Computed values

Al6C3N2 (space group R-3m), interstitial H (H_i), under the most favorable growth conditions for the defect by r²SCAN with HSE06 band edges (remark: further charges may be stable) -> formation energy with Fermi level in mid gap 0.60 eV
BaAl2Te4 (space group P4/nbm), substitutional F impurity at the Te site (F_Te), under the most favorable growth conditions for the defect by r²SCAN+rVV10 with HSE06 band edges -> formation energy with Fermi level in mid gap 1.41 eV
Ruddlesden-Popper Rb2CdCl4, Cd antisite on the Rb site (Cd_Rb), under the most favorable growth conditions for the defect by r²SCAN+rVV10 with HSE06 band edges -> formation energy with Fermi level in mid gap 0.30 eV
BaCu2GeS4 (space group P3121), interstitial H, in the growth that favours it most by r²SCAN with HSE06 band edges (remark: further charges may be stable) -> formation energy with Fermi level in mid gap 1.70 eV